Calculated properties

r²SCAN+rVV10 gives La6Sb3AsP2 [C2/m, #12] a main component Vzz of the EFG tensor at As of -0.60 ×10²¹ V/m², a ηQ(As) of 0.76, a magnitude of the As quadrupole coupling constant of 4.49 MHz, a highest ν_NQR(As) of 2.45 MHz, a main component Vzz of the EFG tensor at P of -0.29 ×10²¹ V/m² and a ηQ(P) of 0.39.
LDA predicts that the V-Sn compound VSn2 [Fddd, #70] (remark: doubtful: it includes the strain energy of another functional's geometry) has a formation energy from the elements of -0.09 eV/atom.
r²SCAN+U gives lanthanum cerium oxide (LaCe3O4) [Pm-3m, #221] a volume of 16.4 Å³ per atom.
r²SCAN predicts that Cs2AgPbF6 [Fm-3m] has a total DOS at the Fermi energy calculated with SOC of 0.16 per eV per atom.
HSE06 gives PrTeCl [P4/nmm, #129] a maximum local spin moment of 1.917 Bohr magnetons.
HSE06 predicts that titanium indium silicide (Ti2InSi) [P4/mmm, #123] (remark: doubtful: it includes the strain energy of another functional's geometry) has a formation energy from the elements of -0.42 eV/atom.
r²SCAN predicts that Sc2TlC [P63/mmc] has a compression modulus of 90 GPa.
HSEsol predicts that CsBC [P63/mmc] has a calculated minimum direct band gap of 0.694 eV.
r²SCAN predicts that yttrium platinum arsenide (Y2PtAs2) [P63/mmc, #194] has a compression modulus of 103 GPa.
HSE06 predicts that ordered CdTe0.25Se0.5S0.25(110) surface [I-42m, #121] (top layer Cd, then 2 Se, from the bulk band edges) has an E_vac − E_CBM of 4.58 eV.
r²SCAN+rVV10 gives the (116) surface of BeGeAs2 [I-42d] a γ_surf of 1.15 J m-2.
LDA predicts that PtIn2 [Fm-3m] (+1.2% biaxial strain in the (111) plane) has a lowest ω_opt(Γ) (< 0 if imaginary) of 144.8 cm-1.
r²SCAN with HSE06 band edges predicts that a cobalt atom occupying a tantalum lattice site in monoclinic LaTaO4 has an unpaired-electron count n_unp at a net charge of +3 of 3, an unpaired-electron count n_unp at a net charge of -3 of 3 and an unpaired-electron count n_unp at a net charge of -4 of 2.
r²SCAN predicts that Ba3Sr [P4/mmm] has a 300 K lattice-scattering resistivity in the basal plane of 44.16 μΩ-cm, a phonon-induced electrical resistivity in the c direction at 300 K of 50.67 μΩ-cm, an electron-phonon interaction constant lambda of 0.263 and an electron mean free path λ (300 K) of 9.537 nm.
r²SCAN with HSE06 band edges gives the calcium self-interstitial in CaP4O11 [Cmce, #64] (in the growth environment that most promotes this defect) (remark: further charges may be stable) a defect formation energy ΔHD,q (q = +2, EF = EV) of -4.77 eV and a defect formation energy ΔHD,q (q = 0, EF = EV) of 3.26 eV.
r²SCAN predicts that Ca3PIBr2 [P4/mmm, #123] (in the unit cell of Ca3AsIBr2) has a calculated band gap of 1.81 eV.
r²SCAN gives the Ca-Cu-Zn compound Ca2CuZn5 [Cmcm, #63] a Cu–Zn nearest-neighbor distance of 2.47 Å, a first-neighbor distance r(Zn–Zn) of 2.50 Å and a Ca–Zn nearest-neighbor distance of 3.05 Å.
r²SCAN gives the Rh-Pt-Zn compound Rh3PtZn4 [P4/mmm, #123] a per-atom electron population of the occupied Rh(4d) states of 8.7, a centre of gravity of the occupied Rh 4d states with respect to the Fermi energy of -1.96 eV, a per-atom electron population of the occupied Pt(5d) states of 9.3, a centre of gravity of the occupied Pt 5d states with respect to the Fermi energy of -3.28 eV, a per-atom electron population of the occupied Zn(3d) states of 10 and a centre of gravity of the occupied Zn 3d states with respect to the Fermi energy of -6.84 eV.
r²SCAN+rVV10 predicts that barium zirconium selenide (BaZrSe3) [Pm-3m, #221] has a formation energy from the elements of -1.87 eV/atom.
r²SCAN predicts that MgZrO3 [R3c] has an average on-site harmonic force constant for magnesium of 162 N/m, an average on-site harmonic force constant for zirconium of 374 N/m and an average on-site harmonic force constant for oxygen of 200 N/m.
r²SCAN+rVV10 gives strontium indium tin nitride (Sr2InSnN) [P21/m, #11] an average QTAIM charge of Sr of 1.42 e, an average QTAIM charge of In of 0.16 e, an average QTAIM charge of Sn of -1.22 e and an average QTAIM charge of N of -1.77 e.
r²SCAN+rVV10 predicts that ordered Cd0.5Zn0.5Te0.5S0.5 [R3m, #160] has a net spin moment of 0.00 Bohr magnetons per atom.
r²SCAN predicts that Pt5CdP [P4/mmm] has a product of resistivity and electron mean free path along the least favourable axis of 15.6 ×10⁻¹⁶ Ω m².
r²SCAN+rVV10 predicts that the (010) surface of lanthanum cobalt nitride (LaCoN3) [C2/m, #12] (6.0 Å slab) has a γ_surf of 1.03 J m-2.
r²SCAN predicts that V7Al [R-3m] has a C11 of 208 GPa, a C12 of 91.9 GPa, a C13 of 89.8 GPa, a C33 of 175 GPa, a C44 of 50.2 GPa and a C14 of 1.5 GPa.
r²SCAN with spin–orbit coupling gives AgSbSeS [R3m, #160] a r2SCAN band gap with spin-orbit coupling of 1.18 eV.
GGA-PBEsol gives magnesium beryllium oxide (Mg2BeO3) [Cc, #9] a calculated band gap of 4.07 eV.
r²SCAN gives Y3Ni2Si4 [C2/m] an intraband plasma frequency of 3.14 eV, a square root of the mean-square Fermi velocity of 4.06 ×10⁵ m/s, a ρ·λ of 21.9 ×10⁻¹⁶ Ω m², a minimum plasma frequency of 2.22 eV, a largest principal value of ωp of 3.62 eV and a resistivity scaling figure of merit ρλ for the best axis of 17.0 ×10⁻¹⁶ Ω m².
r²SCAN gives CdZn4Se5 [P3m1] a static dielectric constant ε0 of 9.5.
r²SCAN+rVV10 with HSE06 band edges gives a cubic Mo3Ga (110)/trigonal Te (10-10) Schottky contact (remark: this method failed a lab check: a barrier's change between two metals on one substrate) an electron injection barrier of 0.46 eV and a hole injection barrier of -0.05 eV.
GW (G0W0@PBEsol) predicts that BaLaNSe [Pca21, #29] has a calculated minimum direct band gap of 1.721 eV.
r²SCAN predicts that the Mn-Ni-Rh compound MnNi6Rh2 [C2/m, #12] has a C46 of -0.4 GPa.